Simulation summary

SrAuScTe3 [P21/m, #11]
functional: hybrid DFT (HSE06)
calculated bandgap energy: 0.69 eV

KNa2LaI6 [R3], +0.5% biaxial strain in the (0001) plane
functional: PBE0
calculated bandgap energy: 5.28 eV

Cs2KNiBr6 [P-3m1, #164]
functional: hybrid DFT (HSE06)
calculated bandgap energy: 0.00 eV

HfTi2Pd4Sb4 [I-42m, #121]
functional: GW (G₀W₀@r2SCAN)
calculated bandgap energy: 0.88 eV

TiRuPtAl [I-4m2, #119]
functional: DFT (PBEsol)
calculated bandgap energy: 0.00 eV

Ba2OTe [P4/nmm]
functional: hybrid DFT (HSE06)
calculated bandgap energy: 2.66 eV
experiment: optical gap = 3.0 eV (approximate value)

Ti4C3Si [Pmm2, #25]
functional: hybrid DFT (HSE06)
calculated bandgap energy: 0.00 eV

Ba8Au2In3 [Cmmm, #65]
functional: DFT (r2SCAN)
calculated bandgap energy: 0.00 eV